DFT results

We ran r2SCAN meta-GGA on hexagonal intermetallic La3CuAg2In3 (P-62m, No. 189) and found that its hull distance is 15 meV atom⁻¹, its crystal binding energy relative to isolated atoms is 3.68 eV per atom, its total DOS at the Fermi energy is 0.62 per eV per atom, its bare Sommerfeld coefficient is 13.14 mJ/(mol K²) and its ρ_calc is 7.63 g/cm3.